tetragonal strontium indium nitride SrInN in P4/nmm, No. 129 by DFT-r2SCAN → modulus of elasticity in shear 41.6 GPa, Young's modulus E 103 GPa, Poisson's ratio 0.23, D_calc 5.75 g/cc, bulk modulus (K) 63.4 GPa, universal anisotropy index (5G_V/GR + KV/KR − 6) 0.19
orthorhombic hafnium boride HfB in Cmcm, No. 63, (100)-oriented surface, 10.5 Å film by HSEsol (remark: doubtful: it includes the strain energy of another functional's geometry) → surface energy σ 3.23 J/m²
monoclinic titanium sulfide TiS3 in P21/m, No. 11, Cl-on-S substitution, site 2e at 0.74 0.25 0.45, in the growth that favours it most by r²SCAN+rVV10 with HSE06 band edges (remark: further charges may be stable) → defect formation energy of the +1 charge state for EF at the valence band edge 0.01 eV, defect formation energy of the 0 charge state for EF at the valence band edge 1.01 eV
orthorhombic Mg2(O2)F5 in Cmmm, No. 65 by DFT-r2SCAN → depth of the opposite-spin VBM below the overall VBM 0.05 eV, E_CBM(opposite spin) − E_CBM 0.71 eV
hexagonal Sc3Pd2In4 intermetallic in P-6, No. 174 by rev-vdW-DF2 → V/N 20.6 Å3/atom
NaAc(SO4)2 in P-1 by DFT-r2SCAN → theoretical Eg^dir 6.69 eV, theoretical band gap including spin-orbit coupling 6.67 eV
hexagonal MnCoGe by PBEsol+DMFT → largest long-lived d-shell local moment in the paramagnetic state 3.143 μB, largest instantaneous d-electron local moment 3.383 μB
Si(111)–Ni3Si interface, with segregated In by r²SCAN with HSE06 band edges (remark: this method failed its lab check) → n-SBH 0.62 eV, p-SBH 0.50 eV
rhombohedral MgNiC2O6 in R-3, No. 148 by PBEsol+SOC → maximum atom-resolved spin moment 1.576 μB, largest single-atom μ_orb (magnitude) 0.135 μB
monoclinic Fe3Ni7 intermetallic in C2/m, No. 12 by DFT-r2SCAN → bulk modulus B 206 GPa
amorphous Hf95Al5 oxynitride with 48% N by DFT-r2SCAN (remark: a learned potential made the glass) → static relative permittivity εr 25.274
monoclinic Al4NPAs2 in Pm, No. 6, on the lattice of Ga4NPAs2 by MACE-MPA-0 (machine-learned potential) → softest optical mode frequency at q = 0 (negative if unstable) 79.37 cm^-1
monoclinic lithium bismuth oxide Li5BiO5 in C2/m, No. 12 by DFT-r2SCAN → modulus of elasticity in shear 57.1 GPa, Young's modulus E 141 GPa, Poisson's ratio 0.24, D_calc 4.65 g/cc, bulk modulus (K) 87.6 GPa, universal anisotropy index (5G_V/GR + KV/KR − 6) 0.53
Al0.1875Ga0.8125As0.3125Sb0.6875/InAs heterojunction, pseudomorphic on InAs(001) by HSE06 + SOC → conduction band offset Ec(second layer) − Ec(first layer) -0.754 eV, valence band offset Ev(first layer) − Ev(second layer) 0.434 eV, theoretical bandgap of the first layer 0.620 eV, theoretical bandgap of the second layer 0.300 eV
orthorhombic HfZr2 intermetallic in Pnma, No. 62 by DFT-r2SCAN → Im ε_inter at ħω = 0.5 eV 29, Im ε_inter at ħω = 0.75 eV 52, Im ε_inter at ħω = 1 eV 42, Im ε_inter at ħω = 1.25 eV 33, Im ε_inter at ħω = 1.5 eV 36, Im ε_inter at ħω = 2 eV 28
tetragonal Rh2AsTe in P4mm, No. 99 by r²SCAN+rVV10 → formation energy from the elements -0.38 eV per atom